DFT results

[r²SCAN] Al3Ag (R-3m): permittivity at 633 nm (ε1) = -32, permittivity at 633 nm (ε2) = 26